According to r2SCAN meta-GGA, Lu2Ti2O7 (C2/m) (at 300 K) has a κ_lat (a axis) of 5.9 W/m·K, a κ_L along b of 5.5 W/m·K and a c-axis phonon thermal conductivity k_ph of 5.7 W/m·K.

According to r²SCAN+rVV10, the cubic LaAlO3(110) (distorted by relaxation)/cubic RuAl(110) interface (remark: an idealized interface; this method failed its lab check) has a clamped-ion interfacial 1/C of -0.9 m²/F and a clamped-ion EOT penalty of -0.3 Å.